* Sr6Mg23Zn (Fm-3m), (110) surface: r²SCAN surface energy per unit area 0.70 J/m²
* tetragonal MnFeN2 (I-42d, #122): r²SCAN ΔHf -0.33 eV atom⁻¹